Na₂Zn₃SnP₄ (Cm, No. 8) by DFT-r2SCAN → electron effective mass m_e* along the b direction 0.11 mₑ, conduction-band effective mass at 7° from the c axis 0.17 mₑ, m_n* at 7° to the bc-plane normal 1.2 mₑ
β-Al₀.₇₅Ga₁.₂₅O₃/β-Al₁.₅Ga₀.₅O₃ interface on β-Al₀.₇₅Ga₁.₂₅O₃(010) by a dielectric-dependent hybrid + spin-orbit coupling → conduction band lineup (β-Al₁.₅Ga₀.₅O₃ measured from β-Al₀.₇₅Ga₁.₂₅O₃) 0.731 eV, theoretical bandgap of β-Al₀.₇₅Ga₁.₂₅O₃ 5.973 eV, theoretical bandgap of β-Al₁.₅Ga₀.₅O₃ 6.861 eV
La₁₁Y₅O₂₄ (C2, No. 5) by DFT-r2SCAN → elastic stiffness C11 188 GPa, elastic stiffness C12 95.9 GPa, elastic stiffness C13 85.7 GPa, elastic stiffness C22 175 GPa, elastic stiffness C23 99.0 GPa, elastic stiffness C33 193 GPa
Sr₂AgAuAsPO₈ (Amm2, No. 38) by DFT-r2SCAN → V/N 15 Å3/atom